Al₃Zn₂Y₂ (space group #63) by r2SCAN → orbital-resolved DOS at EF for Y 4d (eV⁻¹ per Y atom) 0.67, orbital-resolved DOS at EF for Zn 3d (eV⁻¹ per Zn atom) 0.008, orbital-resolved DOS at EF for Al 3p (eV⁻¹ per Al atom) 0.22
monolayer WSe2 on Tl(10-10) by r²SCAN+rVV10 with HSE06 band edges (remark: this method failed a lab check: a barrier's change between two contacts, against spectra) → Schottky barrier Φn 0.48 eV, Schottky barrier Φp 1.269 eV
CaGd2O4 (space group Pnma) by r2SCAN → calcium electric field gradient (Vzz) 2.13 ×10²¹ V/m², electric field gradient asymmetry η at the calcium nucleus 0.06, modulus of the calcium nuclear quadrupole coupling e²Qq/h 2.10 MHz, highest-frequency Ca NQR line 0.451 MHz
BaMnIrP2 (space group I-4m2) by r2SCAN → phosphorus electric field gradient (Vzz) 3.51 ×10²¹ V/m², electric field gradient asymmetry η at the phosphorus nucleus 0.85
rhombohedral GaF₃ (011̄2)/rhombohedral Ga₂O₃ (011̄2) stack by r²SCAN+rVV10 → ideal work of separation 1.40 J/m2, minimum interfacial distance 1.83 Å, interfacial dipole 2.95 eV
PdAg₂Cs₃Cl₉ (space group #164) by r²SCAN+rVV10 → per-atom electron population of the occupied Cl(3p) states 5.5, occupied Cl 3p band center relative to the Fermi level -2.52 eV
Si₅C (space group #156), biaxially strained by -0.8% in the (0001) plane by LDA → DOS within ~0.2 eV of EF 0.150 states/eV per atom, total energy per atom referenced to zero strain 1.352 meV per atom, mean in-plane stress σ∥ (positive = tensile) -1.476 GPa
MgSrBaTeO₆ (space group #216) by r2SCAN → ε∞ 3.60, ionic permittivity 13.5, refr. index 1.90, linear birefringence 0.000, reflectance in the transparent region below the gap 0.096, optical polarizability 14.4 Å³ per formula unit
Cu2Ge (space group Pnma) by r2SCAN → ħω_p (r²SCAN) 6.84 eV, Drude scattering time τ at 300 K 7.0 fs, phonon-limited (1/ρ)(dρ/dT) at T = 300 K 0.347 % per K, electrical resistivity anisotropy ratio (max/min) 1.31, e-ph-limited resistivity at 300 K, minimised over current direction 12.82 μΩ-cm
Al₃AuRu₂ (space group #123), using the Ru₂CuAl₃ cell parameters by PBEsol → c-axis resistivity–mean free path product 22.52 10⁻¹⁶ Ω m²
ScVO2(SeO3)2 (space group P21/c), Sc on V's site by r²SCAN with HSE06 band edges (remark: further charges may be stable) → zero-phonon energy for hole capture at a centre of charge -2 2.21 eV, relaxation energy for hole capture in charge state -2 0.95 eV, average phonon energy ⟨ħω⟩ for hole trapping at a defect of charge -2 45 meV, Huang–Rhys factor S (lower bound, hole capture, q = -2) 21.0, classical hole capture barrier (q = -2) 0.42 eV, emission maximum assuming radiative hole capture by a center of charge -2 1.27 eV
Na4Zr2Ge3O12 (space group R-3c) by r2SCAN → electron mass m* in the basal (ab) plane 0.49 m_0, electron effective mass along the c axis 0.53 m_0
RhThSiH (space group #129) by r2SCAN → silicon electric field gradient (Vzz) 0.69 ×10²¹ V/m², electric field gradient asymmetry η at the silicon nucleus 0.00, hydrogen electric field gradient (Vzz) -0.09 ×10²¹ V/m², electric field gradient asymmetry η at the hydrogen nucleus 0.00, modulus of the hydrogen nuclear quadrupole coupling e²Qq/h 0.0063 MHz, highest-frequency H NQR line 0.0047 MHz
As₂S₃(110) surface (space group #206) by r²SCAN+rVV10 → surface ionization potential (IP) 5.73 eV
Ti₃Na₂O₇ (space group #11) by r2SCAN → electron DOS effective mass 7.9 m_0, conduction-band effective DOS at 300 K 5.5e+20 per cm³, energy of the next conduction band above the lowest one 0.01 eV, hole mass 7.0 m_0, effective hole mass for density of states calculations 13 m_0, VB effective density of states at 300 K 1.1e+21 per cm³
GeAsTeSe glass (atomic ratio Ge:As:Te:Se = 24:41:27:8) by r²SCAN+rVV10 (remark: a learned potential made the glass) → specific heat capacity in the harmonic approximation at 100 K 0.199 J/(g K), specific heat capacity in the harmonic approximation at 150 K 0.236 J/(g K), specific heat capacity in the harmonic approximation at 200 K 0.253 J/(g K), specific heat capacity in the harmonic approximation at 250 K 0.262 J/(g K), specific heat capacity in the harmonic approximation at 300 K 0.268 J/(g K), specific heat capacity in the harmonic approximation at 400 K 0.273 J/(g K)
ZnC₆H₂O₄N₂·2H₂O (space group #2) by r²SCAN+rVV10 → E_above_hull 150 meV per atom, cohesive energy per atom 4.95 eV/atom, calculated density 2.32 g cm⁻³
Zr3NbSn2C2 (space group P3m1) by r2SCAN → real part ε1 of the complex permittivity for 633 nm light 4.4, imaginary part of the dielectric function at 633 nm 16
ferroelectric orthorhombic HfO₂, Y substituting for Hf adjacent to an O vacancy defect by HSE06 → (1+/2+) double donor level above the valence band 0.35 eV, (1+/2+) double donor level below the conduction band 5.73 eV, (0/1+) donor level above the valence band 3.88 eV, (0/1+) donor level below the conduction band 2.20 eV, (1−/0) acceptor level above the valence band 4.43 eV, (1−/0) acceptor level below the conduction band 1.66 eV
Hf2InP (space group R-3m) by r2SCAN → worst-axis resistivity scaling figure of merit ρ0 × λ 25.2 ×10⁻¹⁶ Ω m²
SnCu₄P₁₀ (space group #160), Sn vacancy defect by HSE06 (remark: further charges may be stable) → (1−/0) acceptor level above the valence band 0.02 eV, (1−/0) acceptor level below the conduction band 1.02 eV, (2−/1−) double acceptor level above the valence band 0.09 eV, (2−/1−) double acceptor level below the conduction band 0.95 eV
Ni₃PdRu₂GeSi₂ (space group #38), ordered, space group Amm2, 33% unlike pairs by r2SCAN → DOS within ~0.4 eV of EF 0.517 states/eV per atom, ΔE relative to the Amm2 ordered structure (67% unlike pairs) -16.57 meV per atom
PtSn₄S₈Se₂ (space group #8), nanosheet, 2-layer-thick film by rVV10 → cleaving energy 0.38 J/m2
junction between Cd0.125Zn0.875S and Ga0.0625Al0.9375P, pseudomorphic on Cd0.125Zn0.875S(110) by HSE06+SOC → VBO (Cd0.125Zn0.875S − Ga0.0625Al0.9375P) -0.688 eV, theoretical bandgap of Cd0.125Zn0.875S 3.131 eV, theoretical bandgap of Ga0.0625Al0.9375P 2.187 eV